Computed values

- triclinic Ba2CoO9Se3 (P-1): r²SCAN+U thermal-conductivity-weighted median phonon mean free path Λ_50 at 300 K (Boltzmann transport, r2SCAN with Hubbard U) 17.7 nm, relative weight of four-phonon processes in the scattering of heat-conducting phonons at 300 K (r2SCAN+U Boltzmann transport) 19.8 %